DFT results

DFT (r2SCAN) gives tetragonal ZnAlBS₄ (space group I4̄, tetragonal) a vibrational Helmholtz energy A_vib at 50 K of 59 meV/atom, a vibrational Helmholtz energy A_vib at 100 K of 57 meV/atom, a vibrational Helmholtz energy A_vib at 200 K of 46 meV/atom, a vibrational Helmholtz energy A_vib at 298 K of 28 meV/atom, a vibrational Helmholtz energy A_vib at 600 K of -67 meV/atom and a vibrational Helmholtz energy A_vib at 1000 K of -248 meV/atom.

DFT (r2SCAN) gives Sr3In(BO3)3 (space group R-3) a vibrational Helmholtz energy A_vib at 50 K of 87 meV/atom, a vibrational Helmholtz energy A_vib at 100 K of 85 meV/atom, a vibrational Helmholtz energy A_vib at 200 K of 76 meV/atom, a vibrational Helmholtz energy A_vib at 298 K of 59 meV/atom, a vibrational Helmholtz energy A_vib at 600 K of -23 meV/atom and a vibrational Helmholtz energy A_vib at 1000 K of -185 meV/atom.

r²SCAN+rVV10 predicts that orthorhombic CaSn₂O₃ (space group Pnma, orthorhombic) has a vibrational Helmholtz energy A_vib at 50 K of 51 meV/atom, a vibrational Helmholtz energy A_vib at 100 K of 48 meV/atom, a vibrational Helmholtz energy A_vib at 200 K of 34 meV/atom, a vibrational Helmholtz energy A_vib at 298 K of 12 meV/atom, a vibrational Helmholtz energy A_vib at 600 K of -96 meV/atom and a vibrational Helmholtz energy A_vib at 1000 K of -297 meV/atom.

r²SCAN+U gives trigonal Li₂BaMnV₂O₈ (space group P3̄, trigonal) a vibrational Helmholtz energy A_vib at 50 K of 70 meV/atom, a vibrational Helmholtz energy A_vib at 100 K of 69 meV/atom, a vibrational Helmholtz energy A_vib at 200 K of 59 meV/atom, a vibrational Helmholtz energy A_vib at 298 K of 43 meV/atom, a vibrational Helmholtz energy A_vib at 600 K of -44 meV/atom and a vibrational Helmholtz energy A_vib at 1000 K of -212 meV/atom.

DFT (r2SCAN) gives monoclinic BeAs₂ (space group P2₁/c, monoclinic) a vibrational Helmholtz energy A_vib at 50 K of 54 meV/atom, a vibrational Helmholtz energy A_vib at 100 K of 51 meV/atom, a vibrational Helmholtz energy A_vib at 200 K of 39 meV/atom, a vibrational Helmholtz energy A_vib at 298 K of 18 meV/atom, a vibrational Helmholtz energy A_vib at 600 K of -84 meV/atom and a vibrational Helmholtz energy A_vib at 1000 K of -276 meV/atom.

DFT (r2SCAN) predicts that trigonal LiZrSe₂ (space group P3̄m1, trigonal) has a vibrational Helmholtz energy A_vib at 50 K of 31 meV/atom, a vibrational Helmholtz energy A_vib at 100 K of 27 meV/atom, a vibrational Helmholtz energy A_vib at 200 K of 8 meV/atom, a vibrational Helmholtz energy A_vib at 298 K of -22 meV/atom, a vibrational Helmholtz energy A_vib at 600 K of -157 meV/atom and a vibrational Helmholtz energy A_vib at 1000 K of -395 meV/atom.

r²SCAN+rVV10 gives hexagonal Sc₂SbTe (space group P6₃/mmc, hexagonal) a vibrational Helmholtz energy A_vib at 50 K of 28 meV/atom, a vibrational Helmholtz energy A_vib at 100 K of 23 meV/atom, a vibrational Helmholtz energy A_vib at 200 K of 3 meV/atom, a vibrational Helmholtz energy A_vib at 298 K of -29 meV/atom, a vibrational Helmholtz energy A_vib at 600 K of -171 meV/atom and a vibrational Helmholtz energy A_vib at 1000 K of -417 meV/atom.

DFT (r2SCAN) gives aphthitalite (K₃Na(SO₄)₂) a vibrational Helmholtz energy A_vib at 50 K of 77 meV/atom, a vibrational Helmholtz energy A_vib at 100 K of 74 meV/atom, a vibrational Helmholtz energy A_vib at 200 K of 60 meV/atom, a vibrational Helmholtz energy A_vib at 298 K of 39 meV/atom, a vibrational Helmholtz energy A_vib at 600 K of -60 meV/atom and a vibrational Helmholtz energy A_vib at 1000 K of -243 meV/atom.

r²SCAN+U predicts that KV(SO4)2 (space group C2/m) has a vibrational Helmholtz energy A_vib at 50 K of 91 meV/atom, a vibrational Helmholtz energy A_vib at 100 K of 89 meV/atom, a vibrational Helmholtz energy A_vib at 200 K of 79 meV/atom, a vibrational Helmholtz energy A_vib at 298 K of 63 meV/atom, a vibrational Helmholtz energy A_vib at 600 K of -17 meV/atom and a vibrational Helmholtz energy A_vib at 1000 K of -175 meV/atom.

r²SCAN+U gives GaMoF6 (space group R-3) a vibrational Helmholtz energy A_vib at 50 K of 56 meV/atom, a vibrational Helmholtz energy A_vib at 100 K of 54 meV/atom, a vibrational Helmholtz energy A_vib at 200 K of 44 meV/atom, a vibrational Helmholtz energy A_vib at 298 K of 25 meV/atom, a vibrational Helmholtz energy A_vib at 600 K of -71 meV/atom and a vibrational Helmholtz energy A_vib at 1000 K of -254 meV/atom.

DFT (r2SCAN) predicts that trigonal Ba₃Sc₂WO₉ (space group P3̄m1, trigonal) has a vibrational Helmholtz energy A_vib at 50 K of 57 meV/atom, a vibrational Helmholtz energy A_vib at 100 K of 55 meV/atom, a vibrational Helmholtz energy A_vib at 200 K of 43 meV/atom, a vibrational Helmholtz energy A_vib at 298 K of 23 meV/atom, a vibrational Helmholtz energy A_vib at 600 K of -76 meV/atom and a vibrational Helmholtz energy A_vib at 1000 K of -265 meV/atom.

DFT (r2SCAN) gives rhombohedral LaMoN₃ (space group R3c, rhombohedral) a vibrational Helmholtz energy A_vib at 50 K of 66 meV/atom, a vibrational Helmholtz energy A_vib at 100 K of 64 meV/atom, a vibrational Helmholtz energy A_vib at 200 K of 53 meV/atom, a vibrational Helmholtz energy A_vib at 298 K of 34 meV/atom, a vibrational Helmholtz energy A_vib at 600 K of -58 meV/atom and a vibrational Helmholtz energy A_vib at 1000 K of -236 meV/atom.

DFT (r2SCAN) predicts that defect chalcopyrite ZnGa₂S₄ has a vibrational Helmholtz energy A_vib at 50 K of 42 meV/atom, a vibrational Helmholtz energy A_vib at 100 K of 39 meV/atom, a vibrational Helmholtz energy A_vib at 200 K of 24 meV/atom, a vibrational Helmholtz energy A_vib at 298 K of 0.0 meV/atom, a vibrational Helmholtz energy A_vib at 600 K of -115 meV/atom and a vibrational Helmholtz energy A_vib at 1000 K of -327 meV/atom.

DFT (r2SCAN) predicts that Ba2CaUO6 (space group P21/c) has a vibrational Helmholtz energy A_vib at 50 K of 48 meV/atom, a vibrational Helmholtz energy A_vib at 100 K of 45 meV/atom, a vibrational Helmholtz energy A_vib at 200 K of 31 meV/atom, a vibrational Helmholtz energy A_vib at 298 K of 7 meV/atom, a vibrational Helmholtz energy A_vib at 600 K of -105 meV/atom and a vibrational Helmholtz energy A_vib at 1000 K of -311 meV/atom.

r²SCAN+U gives CuCoF7 (space group Imma) a vibrational Helmholtz energy A_vib at 50 K of 57 meV/atom, a vibrational Helmholtz energy A_vib at 100 K of 55 meV/atom, a vibrational Helmholtz energy A_vib at 200 K of 44 meV/atom, a vibrational Helmholtz energy A_vib at 298 K of 25 meV/atom, a vibrational Helmholtz energy A_vib at 600 K of -72 meV/atom and a vibrational Helmholtz energy A_vib at 1000 K of -258 meV/atom.

DFT (r2SCAN) gives 2H-AlP a vibrational Helmholtz energy A_vib at 50 K of 57 meV/atom, a vibrational Helmholtz energy A_vib at 100 K of 56 meV/atom, a vibrational Helmholtz energy A_vib at 200 K of 47 meV/atom, a vibrational Helmholtz energy A_vib at 298 K of 30 meV/atom, a vibrational Helmholtz energy A_vib at 600 K of -61 meV/atom and a vibrational Helmholtz energy A_vib at 1000 K of -238 meV/atom.

DFT (r2SCAN) gives MoRuP (space group Pnma) a vibrational Helmholtz energy A_vib at 50 K of 44 meV/atom, a vibrational Helmholtz energy A_vib at 100 K of 43 meV/atom, a vibrational Helmholtz energy A_vib at 200 K of 31 meV/atom, a vibrational Helmholtz energy A_vib at 298 K of 9 meV/atom, a vibrational Helmholtz energy A_vib at 600 K of -98 meV/atom and a vibrational Helmholtz energy A_vib at 1000 K of -297 meV/atom.

r²SCAN+rVV10 gives monoclinic As₂TeSe₆ (space group C2/m, monoclinic) a vibrational Helmholtz energy A_vib at 50 K of 22 meV/atom, a vibrational Helmholtz energy A_vib at 100 K of 16 meV/atom, a vibrational Helmholtz energy A_vib at 200 K of -9 meV/atom, a vibrational Helmholtz energy A_vib at 298 K of -46 meV/atom, a vibrational Helmholtz energy A_vib at 600 K of -203 meV/atom and a vibrational Helmholtz energy A_vib at 1000 K of -470 meV/atom.

DFT (r2SCAN) gives ortho-II Ba₄Y₂Cu₆O₁₃ a vibrational Helmholtz energy A_vib at 50 K of 49 meV/atom, a vibrational Helmholtz energy A_vib at 100 K of 47 meV/atom, a vibrational Helmholtz energy A_vib at 200 K of 34 meV/atom, a vibrational Helmholtz energy A_vib at 298 K of 12 meV/atom, a vibrational Helmholtz energy A_vib at 600 K of -95 meV/atom and a vibrational Helmholtz energy A_vib at 1000 K of -295 meV/atom.

r²SCAN+rVV10 predicts that monoclinic Pb₂Ti₃O₈ (space group C2/m, monoclinic) has a vibrational Helmholtz energy A_vib at 50 K of 61 meV/atom, a vibrational Helmholtz energy A_vib at 100 K of 59 meV/atom, a vibrational Helmholtz energy A_vib at 200 K of 47 meV/atom, a vibrational Helmholtz energy A_vib at 298 K of 28 meV/atom, a vibrational Helmholtz energy A_vib at 600 K of -68 meV/atom and a vibrational Helmholtz energy A_vib at 1000 K of -251 meV/atom.

DFT (r2SCAN) gives monoclinic CaCuP₂O₇ (space group P2₁/c, monoclinic) a vibrational Helmholtz energy A_vib at 50 K of 90 meV/atom, a vibrational Helmholtz energy A_vib at 100 K of 89 meV/atom, a vibrational Helmholtz energy A_vib at 200 K of 81 meV/atom, a vibrational Helmholtz energy A_vib at 298 K of 67 meV/atom, a vibrational Helmholtz energy A_vib at 600 K of -7 meV/atom and a vibrational Helmholtz energy A_vib at 1000 K of -157 meV/atom.

DFT (r2SCAN) predicts that cubic RbEu₃F₁₀ (space group Fm3̄m, cubic) has a vibrational Helmholtz energy A_vib at 50 K of 41 meV/atom, a vibrational Helmholtz energy A_vib at 100 K of 38 meV/atom, a vibrational Helmholtz energy A_vib at 200 K of 23 meV/atom, a vibrational Helmholtz energy A_vib at 298 K of -2 meV/atom, a vibrational Helmholtz energy A_vib at 600 K of -120 meV/atom and a vibrational Helmholtz energy A_vib at 1000 K of -334 meV/atom.

DFT (r2SCAN) predicts that LiDyO2 (space group Pnma) has a vibrational Helmholtz energy A_vib at 50 K of 63 meV/atom, a vibrational Helmholtz energy A_vib at 100 K of 61 meV/atom, a vibrational Helmholtz energy A_vib at 200 K of 52 meV/atom, a vibrational Helmholtz energy A_vib at 298 K of 35 meV/atom, a vibrational Helmholtz energy A_vib at 600 K of -53 meV/atom and a vibrational Helmholtz energy A_vib at 1000 K of -225 meV/atom.

r²SCAN+rVV10 gives tetragonal Ni₂WSe₄ (space group I4̄2m, tetragonal) a vibrational Helmholtz energy A_vib at 50 K of 29 meV/atom, a vibrational Helmholtz energy A_vib at 100 K of 24 meV/atom, a vibrational Helmholtz energy A_vib at 298 K of -32 meV/atom, a vibrational Helmholtz energy A_vib at 600 K of -176 meV/atom and a vibrational Helmholtz energy A_vib at 1000 K of -427 meV/atom.